Calculated properties

compound	symmetry	theory	result
GaAu₂La₅	I4/mcm	r2SCAN	resistivity–mean free path product along the worst axis 26.2 ×10⁻¹⁶ Ω m²; current spin polarization -3 %
Pt₂RuNb	P4/mmm	r2SCAN	resistivity–mean free path product along the worst axis 12.9 ×10⁻¹⁶ Ω m²
InZnNb₂	P4/mmm	r2SCAN	resistivity–mean free path product along the worst axis 21.4 ×10⁻¹⁶ Ω m²
SnAuPd₆	P4/mmm	r2SCAN	resistivity–mean free path product along the worst axis 11.4 ×10⁻¹⁶ Ω m²